DFT results

Crystal	Space group	Case	Method	Remark	Result
CoGa3/Cd2SeTe (001) metal-semiconductor junction	-	-	r2SCAN with HSE06 band edges	this method failed its lab check	Schottky barrier height for holes 1.34 eV
Au2Cu3	R-3m	-	SOGGA	-	E_form 0.04 eV/atom
Ga3Pt4TaY2	P-4m2	-	r2SCAN	-	site-projected magnetic moment of Y 0.05 μ_B; site-projected magnetic moment of Ta 0.14 μ_B
ZnAu2Ca3	Pnma	-	r2SCAN	-	PDOS(E_F) of calcium 3d orbitals per eV per atom of Ca 0.52; PDOS(E_F) of gold 5d orbitals per eV per atom of Au 0.047; PDOS(E_F) of zinc 3d orbitals per eV per atom of Zn 0.006
Sn3MoNb12	Pmmm	-	r2SCAN	-	electric field gradient V_zz at Mo -2.57 ×10²¹ V/m²; Mo quadrupolar asymmetry parameter η_Q 0.26; magnitude of the Mo quadrupole coupling constant 1.37 MHz; maximum molybdenum nuclear quadrupole resonance (NQR) frequency 0.404 MHz
TiCu2Rb2S4	P4_2/mcm	erbium replacing copper, in the growth that favours it most	r2SCAN with HSE06 band edges	further charges may be stable	formation energy (E_F = E_g/2) 2.79 eV
CrGeWO6	P42nm	-	r2SCAN+U	-	⟨V_Bader⟩(Cr) 7.7 Å³; ⟨V_Bader⟩(Ge) 6.1 Å³; ⟨V_Bader⟩(W) 9.6 Å³; ⟨V_Bader⟩(O) 11.4 Å³
In2MgBa	Fm-3m	-	r2SCAN	without LO-TO splitting	maximum zone-center phonon frequency (no LO-TO splitting) 132 1/cm
CuLa2KSe4	Cmcm	-	r2SCAN+rVV10	-	mean atomic volume 28.5 Å³ per atom
HgRu(SO4)2	P-1	-	r2SCAN	-	energy above the ground-state hull 74 meV atom⁻¹; cohesive energy (E_coh) 4.04 eV/atom; calculated density 4.94 g cm⁻³; spin-orbit-corrected formation energy per atom -1.079 eV/atom
InBiSe3	R3m	temperature: 600, bands: hse06, doping: 19	r2SCAN's bands fitted to HSE06's (with spin-orbit coupling)	-	E_g used (HSE06+SOC, < 0 for band overlap) 0.64 eV
Sn3RhCa3	C2/m	-	PBEsol	-	mean atomic volume 26.0 Å³ per atom